DFT results

## VMg$_2$N$_3$ [Cmc2$_1$], C atom occupying a N lattice site, site 4a at 0 0.36 0.13, in the growth that favours it most
r2SCAN with HSE06 band edges results
defect formation enthalpy with the Fermi energy at midgap: 2.17 eV

## Zn2OS [I-42d], O vacancy, in the growth that favours it most
r2SCAN with HSE06 band edges results
remark: further charges may be stable
defect formation enthalpy with the Fermi energy at midgap: 0.95 eV

## In$_2$Sc$_4$O$_9$ [P$\bar{3}$c1], N atom occupying an O lattice site, site 6f at 0.31 0 0.25, in the growth that favours it most
r2SCAN with HSE06 band edges results
remark: further charges may be stable
defect formation enthalpy with the Fermi energy at midgap: 2.76 eV

## Sc3Ga5O12 [Ia-3d], Cl on O's site, in the growth that favours it most
r2SCAN with HSE06 band edges results
remark: further charges may be stable
defect formation enthalpy with the Fermi energy at midgap: 1.68 eV